Computed values

Formula & Space group & Theory & Result \\
\hline
monoclinic Sn$_4$Sr$_5$ & No. 12 & r2SCAN & cell volume 647.6 Å³; number of atoms in the cell 18; volume per atom 35.98 Å³ \\
rhombohedral K$_3$As$_{11}$ & No. 146 & r2SCAN+rVV10 & cell volume (hexagonal axes) 1316 Å³; number of formula units Z 3 \\